Computed values

compound; space group; method; result
LaCo2Ge2; I4/mmm; r2SCAN; "cell volume 173.4 Å³; number of formula units Z 2"
Ba2BiInSe5; Cmc21; PBE; "unit-cell volume 1135 Å³; number of formula units Z 4"
C2SiTa; P63mc; PBE; unit-cell volume (Z = 4) 199.2 Å³
Sr2LaPaAs4; P2/m; r2SCAN+rVV10; "conventional cell volume 230.7 Å³; number of formula units Z 1"
In2IrLi; Fm-3m; LDA; "conventional cell volume 258.9 Å³; number of atoms in the cell 16"
Al4NiPt2Ru; Cmmm; SevenNet-l3i5 (machine-learned potential); unit cell volume (16 atoms) 220.8 Å³
CuAu-ordered AlAs2Ga; -; GFN1-xTB (tight binding); "cell volume 91.22 Å³; number of formula units Z 1; volume per atom 22.81 Å³"
Co3CuO; Pm-3m; PBEsol; unit cell volume (Z = 1) 50.91 Å³
Al2RuPd; Fm-3m; MS2; "cell volume V (16 atoms) 216.7 Å³; volume per atom 13.54 Å³"
Cu2Al2Te3S; C2; r2SCAN+rVV10; "cell volume V 392.6 Å³; number of formula units Z 2"
AuSn6Ti10; P-31m; r2SCAN; "volume of the conventional unit cell 322.7 Å³; number of atoms in the cell 17"
L12-ordered CoPt3; -; HSE06; "unit cell volume 58.62 Å³; number of atoms in the cell 4"
Hf2NbIn; P4/mmm; OFR2; "unit cell volume (4 atoms) 81.32 Å³; volume per atom 20.33 Å³"
GeO4Zr; I41/a; HSE06; "unit cell volume 249.5 Å³; number of formula units Z 4"
Al3Y; Fm-3m; WC; "conventional cell volume 312.3 Å³; number of formula units Z 4"
Cl2F2KRb; Cmcm; HSE03; "cell volume V 585.4 Å³; number of formula units Z 4; volume per atom 24.39 Å³"
As2BaPd; Cmcm; r2SCAN; "volume of the conventional unit cell 377.9 Å³; number of atoms in the cell 16"
ScTiFe4; F-43m; r2SCAN; "unit cell volume 335.3 Å³; number of atoms in the cell 24"
MnIn; P6/mmm; PBEsol; "cell volume V (Z = 3) 113.1 Å³; volume per atom 18.85 Å³"
CsSnSb; Pnma; r2SCAN; cell volume (Z = 8) 1132 Å³
CdMgS3Sn; P3m1; PBEsol; cell volume (6 atoms) 122.3 Å³
BiGaO4; Cmmm; MACE-MPA-0 (machine-learned potential); volume of the conventional unit cell (12 atoms) 149.2 Å³
Pb4CdF10; R-3m; r2SCAN; "cell volume (hexagonal axes) 739.8 Å³; number of formula units Z 3"
Al2O6PbSr; P4/mmm; r2SCAN; "unit cell volume 107.3 Å³; number of atoms in the cell 10"
CuIrZr; Cmcm; HSE06; "unit-cell volume 196.4 Å³; number of atoms in the cell 12"
Al3Co2FeNi2; Pn-3m; r2SCAN; "volume of the unit cell 187.8 Å³; number of atoms in the cell 16; volume per atom 11.74 Å³"
CdGeIn2O5; P3m1; r2SCAN+rVV10; "volume of the unit cell (9 atoms) 119.0 Å³; volume per atom 13.23 Å³"
Pd3Sb; Cmcm; r2SCAN; "unit cell volume 263.0 Å³; number of atoms in the cell 16"
AlSb; -; PET-OMat (a learned potential that was trained on PBE), at its own relaxed structure and not DFT's; "volume of the unit cell 241.8 Å³; number of formula units Z 4"
O3W; Pm-3m; PBE; volume of the unit cell (4 atoms) 56.09 Å³
HfNi4Ti; F-43m; PET-OMat-S (machine-learned potential); "volume of the unit cell 314.3 Å³; number of atoms in the cell 24"
Bi2CdSn; P4/mmm; rVV10; "unit cell volume 120.6 Å³; number of atoms in the cell 4"